Er2YbS4 (Pnma) / r²SCAN / energy above hull 0.0 meV/atom / states at Fermi level 0.35 per eV per atom / unenhanced Sommerfeld coefficient 5.74 mJ/(mol K²) / density 6.66 g/cm³ / net moment without the 4f moments of Er 0.06 μB per formula unit / formation energy with spin-orbit coupling -2.418 eV/atom